Simulation summary

monoclinic scandium oxide fluoride; HSE06 with independent particles, at long wavelengths; long-wavelength birefringence in the independent-particle approximation with HSE06 bands 0.095; HSE06 independent-particle refractive index in the long-wavelength limit 1.77